{"formula": "cubic Ca₃Rh₄Si₄", "sg": "#217", "xc": "DFT-r2SCAN", "magnetic moment per formula unit [μB]": 0.00}
{"formula": "monoclinic SrCaZn₂As₃", "sg": "#12", "xc": "DFT-r2SCAN", "magnetic moment [μB/formula unit]": 0.00}
{"formula": "orthorhombic NaCoPbO₄", "sg": "#63", "xc": "PBE+U", "net moment [μB/formula unit]": 0.00}
{"formula": "hexagonal ThNi₂Al₃", "sg": "#191", "xc": "DFT-r2SCAN", "net moment [μB/formula unit]": 0.00}
{"formula": "monoclinic Ta₂NbTe₆", "sg": "#12", "xc": "r2SCAN+rVV10", "total spin moment per formula unit [μB]": 0.00}
{"formula": "Mg4Rh2CoAu", "sg": "R-3m", "xc": "DFT-PBEsol", "remark": "another spin order may be lower", "net moment [μB/formula unit]": 0.60}
{"formula": "tetragonal RuGe₂", "sg": "#139", "xc": "DFT-PBE", "net moment per formula unit [μB]": 0.26}
{"formula": "tetragonal Ba₃Ni₂O₆", "sg": "#139", "xc": "DFT-r2SCAN", "remark": "the magnetic order is undecided", "magnetic moment per formula unit [μB]": 0.00}